crystal & symmetry & system & theory & remark & result \\
\hline
EuCu$_{2}$Ga$_{3}$ & P6/mmm & - & r²SCAN & - & Re ε$_{r}$ at 633 nm wavelength -12; optical dielectric constant (imaginary part, 633 nm) 27 \\
Sc4Pd2Pt3 & C2/m & - & r²SCAN & - & plasma energy ħω_p 3.43 eV; Fermi velocity v$_{F}$ (rms) 3.78 ×10⁵ m/s; bulk resistivity × electron mean free path 17.1 ×10⁻¹⁶ Ω m²; minimum plasma frequency 3.23 eV; maximum plasma frequency 3.58 eV; figure of merit ρλ along the optimal transport axis 15.8 ×10⁻¹⁶ Ω m² \\
PbGeS$_{2}$O$_{8}$ & R-3m & cell parameters taken from BaGeS$_{2}$O$_{8}$ & r2SCAN0 & - & calculated minimum direct band gap 5.456 eV \\
NiTaO$_{4}$ & I4$_{1}$md & - & r2SCAN+U & - & conduction-band effective mass 5.40 m₀ \\
Y$_{2}$PSe & Pmmn & - & r²SCAN & - & plasma energy ħω_p 4.08 eV; Fermi velocity v$_{F}$ (rms) 7.31 ×10⁵ m/s; bulk resistivity × electron mean free path 22.6 ×10⁻¹⁶ Ω m²; minimum plasma frequency 2.83 eV; maximum plasma frequency 5.09 eV; figure of merit ρλ along the optimal transport axis 15.5 ×10⁻¹⁶ Ω m² \\
K2Ca(CO3)2 & R-3m & at 300 K & r²SCAN & - & wavenumber below which modes carry 50% of the heat in a polycrystal with 100 nm grains 77 1/cm \\
Ag6Au2Te3S & C2 & - & r2SCAN+rVV10 & - & average volume per atom 22.1 Å3/atom \\
TaVMoO6 & P-31c & - & r2SCAN+U & - & Ta local moment 0.05 μ_B; V local moment 1.49 μ_B; Mo local moment 1.28 μ_B \\
BeB$_{12}$C$_{2}$ & R-3m & (0001) slab, terminated by 3 B, with C beneath, from the bulk band edges & r²SCAN & - & surface ionisation energy 5.28 eV \\
Sc$_{2}$TiSnN & P4/mmm & - & r²SCAN & - & average volume per atom 16.8 Å3/atom \\
Tb$_{2}$SiI$_{2}$ & P-3m1 & - & HSE & 4f levels left out & calculated E$_{gap}$ 0.32 eV \\
Cs$_{6}$Au$_{2}$ClF$_{3}$ & C2/m & - & r2SCAN+rVV10 & - & E$_{form}$ -1.91 eV atom⁻¹ \\
Ba$_{3}$Pt$_{8}$Cu & R3m & - & r²SCAN & - & g(E$_{F}$) 0.63 per eV per atom \\
YPSe$_{2}$S$_{2}$ & P-1 & - & r2SCAN+rVV10 shifted to the HSE06 gap & - & n$_{∞}$ 2.41; electronic part of the relative permittivity (ε$_{el}$) 5.79; RI at 589 nm 2.56; long-wavelength birefringence 0.201; refractive-index anisotropy at 589 nm 0.230; optical absorption edge at 1 μm⁻¹ (direct transitions only) 2.45 eV \\
Hf$_{4}$AlC$_{2}$S & P-6m2 & - & r²SCAN & - & phonon energy ħω below which 50% of the resistivity ρ(77 K) arises 17 meV \\
ZnWO$_{4}$ & P2$_{1}$/c & - & r2SCAN + SOC & The undoped crystal's own electrons and holes change the coefficient by 10 μV/K or more up to 10¹⁸ per cm³ at 900 K, and the second set's often at heavier doping and lower temperature too. Those values hang on the gap, and on giving electrons and holes the same relaxation time. r2SCAN usually makes a gap too narrow. HSE06 gives these bands a gap of 2.03 eV & undoped thermopower at 600 K with ∇T along the direction of best electrical conduction -428 μV/K; undoped thermopower at 900 K with ∇T along the direction of best electrical conduction -347 μV/K; undoped Seebeck coefficient along the second-best conducting direction at 600 K -474 μV/K; undoped Seebeck coefficient along the second-best conducting direction at 900 K -382 μV/K; thermoelectric power of the undoped crystal along its least conducting principal axis at 600 K 906 μV/K; thermoelectric power of the undoped crystal along its least conducting principal axis at 900 K 730 μV/K \\
Hf$_{2}$FePdCu$_{2}$Al$_{2}$ & P-4m2 & - & r²SCAN & - & maximum local spin magnetic moment μ$_{spin}$ within a sphere 1.94 μ_B \\
Ir$_{3}$PtB$_{3}$ & R-3 & - & r²SCAN & - & single-crystal elastic constant C11 353 GPa; single-crystal elastic constant C12 231 GPa; single-crystal elastic constant C13 196 GPa; single-crystal elastic constant C33 229 GPa; single-crystal elastic constant C44 128 GPa; single-crystal elastic constant C14 3.4 GPa \\
FeAgNi & I4mm & - & PBEsol+SOC & - & magnetization M 1.08 μB per atom \\
RbAuSe$_{2}$O$_{8}$ & P-1 & - & r²SCAN & - & static dielectric constant κ 6.6 \\
GdNi$_{2}$GeSi & I4mm & - & r²SCAN & - & Gd 5d electron count per atom (filled states) 2.3; occupied Gd 5d band center relative to the Fermi level -2.88 eV; Gd 4f electron count per atom (filled states) 7.0; occupied Gd 4f band center relative to the Fermi level -5.07 eV; Ni 3d electron count per atom (filled states) 8.9; occupied Ni 3d band center relative to the Fermi level -2.20 eV \\
Ti$_{6}$ZnSn & Pm-3 & - & SCAN & - & calculated E$_{gap}$ 0.00 eV \\
AuAl$_{3}$P$_{4}$ & P3m1 & - & GGA-PBEsol & - & lowest zone-center optical phonon frequency (negative if imaginary) 48.28 1/cm \\
fcc Pt(111)/hcp Lu(0001) junction & - & - & r2SCAN+rVV10 & - & work of separation 5.68 J m⁻²; shortest nearest-neighbour distance across the interface 2.55 Å; ΔΦ (Pt relative to Lu) 2.27 eV \\